First-principles data

When Pt₈La₂Sb (Amm2) is calculated with r²SCAN, the unscreened free-carrier plasma energy ħω_p is 3.33 eV, the smallest principal Drude plasma energy ħω_p is 2.62 eV, the lowest plasmon frequency is 12.08 eV, the plasmonic quality factor −ε1/ε2 at 633 nm is 0.24, the solar absorptivity of the opaque material is 39 % and the daylight transmission at 10 nm thickness is 25 %.
We ran r²SCAN on melt-quenched amorphous Ni₅₅Ta₁₇W₅P₂₃ (at.%) (remark: a learned potential made the glass; this method failed its lab check) and found that its thermal conductivity at 600 K is 8.27 W/(m·K).
We ran r2SCAN+rVV10 on Pu₂NpTl₃Te₆ (C2/m) and found that its electron effective mass mn* (density of states) is 11 m_e, its effective density of states in the conduction band at 300 K is 8.9e+20 per cm³, its gap to the next-higher conduction band in the same spin channel is 0.00 eV, its hole effective mass is 0.67 m_e, its DOS effective mass m*_DOS (holes) is 0.60 m_e and its valence-band effective DOS at 300 K is 1.2e+19 per cm³.
When CdCu₂P₈ (P2₁/c) (temperature: 300, carriers: holes, doping: 19) is calculated with r²SCAN, the hole mobility μh at 300 K along the second-highest-mobility axis (AMSET) is 46 cm²/Vs, the relative contribution of polar optical phonons to hole scattering in the pure crystal at 300 K is 94 %, the Fröhlich scattering rate for holes in the pristine material at 300 K is 59.3 per ps, the AMSET-calculated mobility at 300 K for a hole concentration of 10¹⁹ cm⁻³ is 35 cm²/Vs, the AMSET-predicted p-type electrical conductivity at a carrier density of 10¹⁹ cm⁻³ and T = 300 K is 55 S/cm and the AMSET best-axis power factor S²σ at optimal hole doping at 300 K is 20.1 μW/(cm K²).
We ran r2SCAN+rVV10 on orthorhombic SrHfO₃ (010) with an orthorhombic SrBi₂Ta₂O₉ (100) overlayer and found that its work of separation per unit area is 1.72 J m-2, its shortest interfacial contact distance is 2.32 Å and its interfacial dipole is 3.74 eV.
When TaSn₂Na₃Se₆ (C2/m) is calculated with r2SCAN+rVV10, the electron effective mass m* is 1.50 m_e.
We ran r²SCAN on Ga₃CuMg₃Ge₂ (P6̄2m) and found that its ρ(300 K) is 17.9 uOhm cm.
We ran rVV10 on InMg₃Co (P4/mmm) and found that its average DOS within approximately ±0.4 eV of the Fermi level is 0.568 states/eV per atom and its frequency of the highest optical mode at Γ in the computed cell is 378.3 cm-1.
When a Va_Ga center in glassy Ga₄₀O₆₀ (at.%) is calculated with HSE06 (remark: this method missed its lab check; a learned potential made the glass; only 2 of 6 sites gave a value), the standard deviation of the vertical -2 → -1 trap level above the valence band edge, taken over sites is 0.06 eV.
We ran r2SCAN+rVV10 on InSrNaI₄ (Imma) and found that its average Bader volume of Na is 11.0 Å3, its average Bader volume of Sr is 21.0 Å3, its average Bader volume of In is 31.5 Å3 and its average Bader volume of I is 56.0 Å3.
We ran r2SCAN+U shifted to the HSE06 gap on MgFe₄P₄O₁₆ (P1̄) and found that its theoretical absorption edge offset above Eg is 0.18 eV, its direct-transition absorption onset at α = 10 × 10⁴ cm⁻¹ is 4.02 eV, its 589 nm absorption coefficient due to k-conserving transitions is 0.00 per μm and its η_max of an ideal 0.5 μm thick solar cell (direct transitions only) is 3.3 %.
We ran r2SCAN+U on MoLiFrO₄ (F4̄3m) and found that its E(VB) − E(VB−1) is 0.00 eV.
We ran GW (G₀W₀@r2SCAN) on ReSr₂LiN₄ (P2₁/m) and found that its theoretical smallest direct gap is 3.37 eV, its Z factor at the valence band edge is 0.75, its QP renormalization factor Z_CBM is 0.80, its theoretical band-gap energy (incl. SOC) is 3.35 eV and its theoretical min. direct gap (incl. SOC) is 3.37 eV.
When Pb₃Hg₈ (P1̄) is calculated with r²SCAN, the G-modulus is 4 GPa and the Young's modulus is 10 GPa.
When CoNiFrF₆ (Imma) is calculated with HSE06, the max abs(m) in Co atomic spheres is 3.20 μB, the max abs(m) in Ni atomic spheres is 1.74 μB and the max abs(m) in F atomic spheres is 0.14 μB.
When cubic YAg (110) with a hexagonal Ti₂AlC (0001) overlayer, lattice match 3 is calculated with r2SCAN+rVV10, the work of separation per unit area is 3.02 J m-2, the shortest interfacial contact distance is 2.70 Å and the interfacial contact potential is 1.38 eV.
We ran r²SCAN on PtAg₃F₇ (Cm) and found that its G-modulus is 10.1 GPa, its Young's modulus is 28.2 GPa, its lateral contraction ratio ν is 0.40, its volumetric mass density is 6.80 g cm⁻³, its modulus of hydrostatic compression is 47.3 GPa and its universal anisotropy is 2.4.
When KTlZnBr4 (P21/m) is calculated with HSE06, the theoretical smallest direct gap is 4.87 eV, the theoretical band-gap energy (incl. SOC) is 4.50 eV and the theoretical min. direct gap (incl. SOC) is 4.55 eV.
We ran r²SCAN on GaAgMg₃ (C2/m) and found that its DOS(EF) is 0.33 per eV per atom.
We ran r2SCAN+rVV10 on Ba7SrAu3 (Cm) and found that its logarithmic volume derivative of the magnetic moment is -1.48.
We ran r²SCAN on Sn₂In₃Ag₄ (C2/m) and found that its L* value is 89, its color coordinate a* is 1, its CIELAB yellow-blue coordinate b* is 0.00 and its C* is 1.
We ran LAK on BiTi (P6₃/mmc) (P63/mmc starting geometry) and found that its average DOS within approximately ±0.2 eV of the Fermi level is 0.886 states/eV per atom.
When MoAs2 (C2/m) (+1.5% uniaxial strain along [001]) is calculated with MGGAC, the average DOS within approximately ±0.2 eV of the Fermi level is 0.288 states/eV per atom.
When α-manganese tetrafluoride is calculated with r2SCAN+U (remark: the magnetic order is undecided), the site magnetic moment (max.) is 2.36 μB, the magnetization is 0.00 T and the energy of the lowest non-ferromagnetic order relative to the ferromagnetic state is 0.0 meV per magnetic atom.